Crystal; Symmetry; Functional; Result
Co2ZnGa; P4/mmm; r2SCAN; "Zn quadrupolar coupling magnitude 2.72 MHz; maximum zinc nuclear quadrupole resonance (NQR) frequency 0.743 MHz; zz component of the Ga electric-field-gradient tensor in its principal axis system 1.09 ×10²¹ V/m²; ηQ(Ga) 0.13; Ga quadrupolar coupling magnitude 4.52 MHz; maximum gallium nuclear quadrupole resonance (NQR) frequency 2.27 MHz"
SrVSeO₆; P3̄1c; r2SCAN; "V quadrupolar coupling magnitude 10.1 MHz; maximum vanadium nuclear quadrupole resonance (NQR) frequency 2.15 MHz; zz component of the Se electric-field-gradient tensor in its principal axis system -0.81 ×10²¹ V/m²; ηQ(Se) 0.88; zz component of the O electric-field-gradient tensor in its principal axis system 12.3 ×10²¹ V/m²; ηQ(O) 0.27"